Calculated properties

With r2SCAN with HSE06 band edges, we obtain for a vacancy on the Cd sublattice in wurtz-stannite CdAg2SiS4 (remark: further charges may be stable) a N_unpaired (q = 0) of 0.00, a N_unpaired (q = -1) of 1 and a N_unpaired (q = -2) of 0.00.

Calculations on a F-on-Cl antisite in matlockite-type strontium fluorochloride with r2SCAN with HSE06 band edges yield a N_unpaired (q = 0) of 0.00 and a N_unpaired (q = -1) of 1.

Calculations on a Cu-on-Mg substitution in MgCa2Li4Si2N6 (space group C2/m, monoclinic) with r2SCAN with HSE06 band edges yield a N_unpaired (q = +1) of 0.00, a N_unpaired (q = 0) of 1 and a N_unpaired (q = -1) of 0.00.

With r2SCAN with HSE06 band edges, we obtain for a Li-on-Mg substitution in strontium magnesium tungstate (space group I4/m, tetragonal) a N_unpaired (q = +2) of 1, a N_unpaired (q = +1) of 0.00 and a N_unpaired (q = -1) of 0.00.

Calculations on Ag on Ga's site in AgGaSiS4 (space group I-4) with r2SCAN with HSE06 band edges yield a N_unpaired (q = -1) of 1 and a N_unpaired (q = -2) of 0.00.

With r2SCAN+rVV10 with HSE06 band edges, we obtain for Se vacancy in Bi4SiSe7 (space group P-3m1) (site 2d at 1/3 2/3 0.66) (remark: By its imaginary polar vibration the perfect crystal would distort at 0 K, and these numbers are for the undistorted form) a N_unpaired (q = +2) of 0.00, a N_unpaired (q = +1) of 1 and a N_unpaired (q = 0) of 0.00.

With r2SCAN with HSE06 band edges, we obtain for a Cd-on-Ag substitution in AgNa4F5 (space group Immm, orthorhombic) (remark: further charges may be stable) a N_unpaired (q = +1) of 0.00 and a N_unpaired (q = 0) of 1.

With r2SCAN with HSE06 band edges, we obtain for a Rh-on-Zn antisite in RhZnF5 (space group C2/c, monoclinic) (remark: further charges may be stable) a N_unpaired (q = +1) of 0.00 and a N_unpaired (q = 0) of 1.

With r2SCAN with HSE06 band edges, we obtain for Nb on Bi's site in Bi7Nb3O18 (space group P1) (site 1a at 0.62 0.8 0.62) (remark: further charges may be stable) a N_unpaired (q = +2) of 0.00 and a N_unpaired (q = +1) of 1.

With r2SCAN+rVV10 with HSE06 band edges, we obtain for V on Ga's site in Ga4SbAs3 (space group P-43m) a N_unpaired (q = 0) of 2.

Calculations on an O self-interstitial in palladium selenite (space group P21/m, monoclinic) with r2SCAN+rVV10 with HSE06 band edges (remark: further charges may be stable) yield a N_unpaired (q = -1) of 1 and a N_unpaired (q = -2) of 0.00.

With r2SCAN with HSE06 band edges, we obtain for a N-on-O substitution in Bi10O24Se3 (space group C2, monoclinic) (Wyckoff 4c, x = 0.17, y = 0.74, z = 0.97) a N_unpaired (q = +1) of 0.00, a N_unpaired (q = 0) of 1 and a N_unpaired (q = -1) of 0.00.

With r2SCAN with HSE06 band edges, we obtain for a Ce-on-Zr substitution in ZrMg4N4 (space group P-1, triclinic) a N_unpaired (q = +3) of 1, a N_unpaired (q = +2) of 0.00, a N_unpaired (q = +1) of 1 and a N_unpaired (q = 0) of 0.00.

With r2SCAN with HSE06 band edges, we obtain for Fe on Ga's site in SrGaAlS4 (space group P4/nbm) a N_unpaired (q = +1) of 4, a N_unpaired (q = 0) of 5 and a N_unpaired (q = -1) of 4.

Calculations on O vacancy in TiO2(B) (space group C2/m) (site 4i at 0.13 0 0.5) with r2SCAN with HSE06 band edges (remark: further charges may be stable) yield a N_unpaired (q = +2) of 0.00 and a N_unpaired (q = +1) of 1.

With r2SCAN with HSE06 band edges, we obtain for Be on Zn's site in ZnInGaO4 (space group R3m) (remark: further charges may be stable) a N_unpaired (q = +3) of 1, a N_unpaired (q = +1) of 1 and a N_unpaired (q = 0) of 0.00.

With r2SCAN with HSE06 band edges, we obtain for interstitial Ba in BaTi2F10 (space group C2/c) (remark: further charges may be stable) a N_unpaired (q = +2) of 0.00 and a N_unpaired (q = +1) of 1.

With r2SCAN with HSE06 band edges, we obtain for Al vacancy in MgAl2O4 spinel (space group Fd-3m) a N_unpaired (q = -2) of 1 and a N_unpaired (q = -3) of 0.00.

Calculations on Ru vacancy in RuMo2Se4 (space group P-1) with r2SCAN with HSE06 band edges (remark: further charges may be stable) yield a N_unpaired (q = 0) of 0.00, a N_unpaired (q = -1) of 1 and a N_unpaired (q = -2) of 0.00.

Calculations on a N-on-S substitution in GaMg2CuS4 (space group I-42m, tetragonal) with r2SCAN with HSE06 band edges (remark: further charges may be stable) yield a N_unpaired (q = 0) of 1 and a N_unpaired (q = -1) of 0.00.

Calculations on a Te self-interstitial in bismuth telluroiodide (space group P21/m, monoclinic) with r2SCAN+rVV10 with HSE06 band edges (remark: further charges may be stable) yield a N_unpaired (q = +4) of 0.00, a N_unpaired (q = +3) of 1, a N_unpaired (q = +2) of 0.00, a N_unpaired (q = +1) of 1, a N_unpaired (q = 0) of 0.00 and a N_unpaired (q = -2) of 0.00.

With r2SCAN with HSE06 band edges, we obtain for a H interstitial in Nb2P4O15 (space group P21, monoclinic) a N_unpaired (q = +1) of 0.00 and a N_unpaired (q = 0) of 1.

With r2SCAN with HSE06 band edges, we obtain for an Al self-interstitial in orthorhombic aluminum molybdate (remark: further charges may be stable) a N_unpaired (q = +3) of 0.00, a N_unpaired (q = +2) of 1 and a N_unpaired (q = 0) of 1.

Calculations on a Se-on-Cd antisite in ZnCdSe2 (space group P3m1, trigonal) with r2SCAN+rVV10 with HSE06 band edges (remark: further charges may be stable) yield a N_unpaired (q = +2) of 0.00, a N_unpaired (q = +1) of 1, a N_unpaired (q = 0) of 0.00 and a N_unpaired (q = -2) of 0.00.